Ga3As2SCl (Pmn21)
functional: vdW-DF3-opt2
cell volume V: 336.8 Å³
number of atoms in the cell: 14

ZnCdMn4S8 (F-43m)
functional: SevenNet-l3i5 (machine-learned potential)
unit cell volume: 981.2 Å³
number of formula units Z: 4
volume per atom: 17.52 Å³